| Compound | Space group | System | Theory | Remark | Result |
|---|---|---|---|---|---|
| Ga2AlN3 | Imm2 | interstitial Ga | HSE06 | - | (+/0) charge transition level above the VBM 3.58 eV; (+/0) charge transition level below the CBM 0.19 eV |
| 4H-SiC | - | H-O pair (H_i–O_C) | HSE06 | - | (3+/+) charge transition level above the VBM 0.38 eV; (3+/+) charge transition level below the CBM 2.76 eV; (+/−) charge transition level above the VBM 2.93 eV; (+/−) charge transition level below the CBM 0.21 eV |
| BaY2Si2O7F2 | P-1 | Al substituting for Si, site 2i at 0.27 0.93 0.22 | r2SCAN with HSE06 band edges | further charges may be stable | (0/−) charge transition level above the VBM 1.45 eV; (0/−) charge transition level below the CBM 5.48 eV |
| alpha-AgGaO2 | - | Sr substituting for Ag | r2SCAN with HSE06 band edges | further charges may be stable | (+/0) charge transition level above the VBM 1.98 eV; (+/0) charge transition level below the CBM 0.04 eV |
| CaZnF4 | I41/a | Zn on Ca's site | r2SCAN with HSE06 band edges | further charges may be stable | (+/0) charge transition level above the VBM 1.89 eV; (+/0) charge transition level below the CBM 5.86 eV |
| fluoborite (Mg3(BO3)F3) | - | vacant F site | HSE06 | - | (+/0) charge transition level above the VBM 5.16 eV; (+/0) charge transition level below the CBM 2.43 eV; (0/−) charge transition level above the VBM 6.42 eV; (0/−) charge transition level below the CBM 1.17 eV |
| BaAuSF | Cmme | O substituting for F | r2SCAN with HSE06 band edges | - | (0/−) charge transition level above the VBM 0.05 eV; (0/−) charge transition level below the CBM 2.31 eV |
| BaZn2(AsO4)2 | P21/c | As vacancy, site 4e at 0.06 0.09 0.74 | r2SCAN with HSE06 band edges | - | (3+/2+) charge transition level above the VBM 0.04 eV; (3+/2+) charge transition level below the CBM 5.15 eV; (2+/+) charge transition level above the VBM 1.76 eV; (2+/+) charge transition level below the CBM 3.44 eV; (+/0) charge transition level above the VBM 2.43 eV; (+/0) charge transition level below the CBM 2.76 eV |